DFT results

We ran DFT-HSE06 on PbHgS2 (space group Pmc21) and found that its unit cell volume is 242.5 Å³ and its number of formula units Z is 2.

We ran BEEF-vdW on In3Hg6Nb2Ta (space group #65) and found that its unit cell volume is 593.8 Å³ and its number of formula units Z is 2.

When KPd2H (space group Fd-3m) is calculated with DFT-r2SCAN, the unit cell volume is 550.5 Å³ and the number of atoms in the cell is 32.

We ran r²SCAN+rVV10 on PtSeS (space group #62) and found that its unit cell volume is 253.2 Å³, its number of formula units Z is 4 and its volume per atom is 21.10 Å³.